r2SCAN meta-GGA run on SrGeOS (Pbcm, orthorhombic), 600 K finished: κ-weighted median phonon group velocity for transport along the most conductive direction = 2.1 km s⁻¹, median relaxation time of heat-carrying phonons along the highest-κ direction = 5.1 ps
r²SCAN+D4 run on Au2I4BrCl (Pm) (remark: doubtful: it includes the strain energy of another functional's geometry) finished: formation energy = -0.2 eV atom⁻¹
PET-OMAD-S (machine-learned potential) run on Ta3W4Ru (Pmm2) finished: lowest ω_opt(Γ) (< 0 if imaginary) = 96.04 cm-1
HSE12s+SOC run on Sr₄Au₃Sb (I4/mmm, tetragonal), -1% isotropic strain within the (001) plane finished: cell volume per atom = 29 Å3/atom
PBEsol+DMFT run on Ag₂AlFeS₄ (I-4, tetragonal) finished: largest long-lived d-shell local moment in the paramagnetic state = 3.336 μB, largest unscreened (instantaneous) d-shell local moment = 3.430 μB
r²SCAN+rVV10 run on amorphous Al41Si26Mg19Sr14 oxide (remark: a learned potential made the glass) finished: c_v (harmonic, 500 K) = 0.873 J g⁻¹ K⁻¹, c_v (harmonic, 600 K) = 0.917 J g⁻¹ K⁻¹
r²SCAN + SOC run on Pt₉Cu₃B₅ (P-62m, hexagonal) (remark: The undoped crystal's own electrons and holes change the coefficient by 10 μV/K or more up to 10²¹ per cm³ at 300 K, up to 10²¹ at 600 K and up to 10²¹ at 900 K, and the second set's often at heavier doping and lower temperature too. Those values, of which some even have their sign reversed, hang on the overlap, and on giving electrons and holes the same relaxation time. r2SCAN can close a real gap. HSE06 gives these bands no gap) finished: thermoelectric power of the undoped crystal at 300 K = -12 μV/K, thermoelectric power of the undoped crystal at 600 K = -21 μV/K, thermoelectric power of the undoped crystal at 900 K = -26 μV/K
r2SCAN meta-GGA run on SrCaTa₄Si₈O₂₈ (P1, triclinic) finished: G = 54 GPa, Young's modulus = 135 GPa